According to r2SCAN+rVV10, HoErGeBr$_2$ [P3m1, #156] has a unit cell volume of 139.8 Å³, a number of atoms in the cell of 5 and a volume per atom of 27.97 Å³. According to rev-vdW-DF2, Ga$_7$AlSe$_5$S$_3$ [P3m1, #156] has a unit cell volume of 379.9 Å³ and a number of atoms in the cell of 16. At the r2SCAN level, BaAg [Pnma, #62] shows a unit cell volume (8 atoms) of 289.1 Å³ and a volume per atom of 36.14 Å³. At the rigid-ion Morse (force field) level, hematite (iron sesquioxide) shows a unit cell volume (hexagonal axes) of 285.1 Å³, a number of formula units Z of 6 and a volume per atom of 9.504 Å³. At the PBE level, Ni$_2$B (dinickel boride) [I4/mcm, #140] shows a unit cell volume of 105.7 Å³ and a number of formula units Z of 4. According to r2SCAN+D3(BJ), B4 magnesia has a unit cell volume (4 atoms) of 46.72 Å³ and a volume per atom of 11.68 Å³. According to r2SCAN, MgMn$_2$As$_2$ [P$\bar{4}$m2, #115] has a unit cell volume of 108.5 Å³ and a number of formula units Z of 1. At the r2SCAN level, CdPO$_2$Cl [P2$_1$/m, #11] shows a unit cell volume (10 atoms) of 163.5 Å³. According to r2SCAN, Zr6FeSb2 [P-62m] has a unit cell volume of 193.6 Å³ and a number of atoms in the cell of 9. At the LDA level, Pt$_3$Cu [Pmmm, #47] shows a unit cell volume (Z = 1) of 56.11 Å³ and a volume per atom of 14.03 Å³. According to r2SCAN, Mg2ZnN2 [R-3m] has a unit cell volume (hexagonal axes) of 206.0 Å³ and a number of formula units Z of 3. According to vdW-DF2, SnF4 [I4/mmm] has a unit cell volume (Z = 2) of 141.9 Å³.